DFT results

SevenNet-l3i5 (machine-learned potential) predicts that FeCo2Pt3 (Cm) has a unit-cell volume (12 atoms) of 162.4 Å³ and a volume per atom of 13.54 Å³.

SevenNet-l3i5 (machine-learned potential) gives YInOSe2 (P4/nmm) a unit-cell volume of 217.1 Å³, a number of atoms in the cell of 10 and a volume per atom of 21.71 Å³.

rVV10 predicts that Ca2In2S5 (P-3m1) has a unit-cell volume (9 atoms) of 230.6 Å³.

r2SCAN gives Ti2Mo3WC3 (P3m1) a unit-cell volume of 112.5 Å³ and a number of formula units Z of 1.

r2SCAN predicts that Li3HfV2Se6 (C2/m) has a unit-cell volume (24 atoms) of 465.4 Å³.

MACE-MPA-0 (machine-learned potential) predicts that VTiNbO6 (Cm) has a unit-cell volume of 219.2 Å³, a number of formula units Z of 2 and a volume per atom of 12.18 Å³.

r2SCAN gives GeV4Se8 (I-4m2) a unit-cell volume of 560.3 Å³ and a number of formula units Z of 2.

optB86b-vdW gives CdB2SiO6 (R-3) a unit-cell volume (hexagonal axes, Z = 3) of 277.7 Å³.

r2SCAN+D4 predicts that Hg3RhSe2F5 (C2/m) has a unit-cell volume of 379.1 Å³, a number of formula units Z of 2 and a volume per atom of 17.23 Å³.

r2SCAN+rVV10 predicts that wurtz-stannite Cu2MgSiSe4 has a unit-cell volume (Z = 2) of 347.0 Å³.

r2SCAN gives Ba4PdAu3 (Pmm2) a unit-cell volume (Z = 1) of 263.4 Å³.

PET-OMAD-S (machine-learned potential) gives Ta6ZrC7 (Immm) a unit-cell volume (28 atoms) of 312.1 Å³.

rev-vdW-DF2 gives B1 hafnium mononitride a unit-cell volume (Z = 4) of 92.03 Å³.

r2SCAN+rVV10 predicts that Nb3Se5Br7 (P2_1/m) has a unit-cell volume of 814.8 Å³ and a number of atoms in the cell of 30.

r2SCAN gives PrCuAl (P-62m) a unit-cell volume (Z = 3) of 187.6 Å³ and a volume per atom of 20.84 Å³.

r2SCAN+U gives garnet-type Li3Lu3Mo2O12 a unit-cell volume (160 atoms) of 1744 Å³.

r2SCAN gives BaEuAg2Cu2Ge4 (C222) a unit-cell volume (20 atoms) of 408.7 Å³.

HSE06 gives Cs2MnCl7 (I4/mmm) a unit-cell volume (20 atoms) of 646.2 Å³.

PET-MAD-S 1.6 (machine-learned potential) gives cubic sodium tantalum oxide a unit-cell volume of 61.45 Å³ and a number of formula units Z of 1.

r2SCAN+rVV10 predicts that Al2MoSe4 (C2/m) has a unit-cell volume (56 atoms) of 1261 Å³.

r2SCAN+rVV10 gives C6H6BrCuNO4 (P21/c) a unit-cell volume of 825.4 Å³, a number of formula units Z of 4 and a volume per atom of 10.86 Å³.

r2SCAN+rVV10 predicts that GeVTe6 (C2/m) has a unit-cell volume of 939.8 Å³ and a number of atoms in the cell of 32.

PBE+D3(BJ) predicts that Sn4Se3S5 (Cm) has a unit-cell volume of 569.1 Å³ and a number of formula units Z of 2.

r2SCAN gives Sr3TeS2 (P-3m1) a unit-cell volume (Z = 1) of 184.3 Å³.